Computed values

We ran DFT-r2SCAN on half-Heusler HfRhSb and found that its frequency of the highest polar LO mode is 236 cm-1.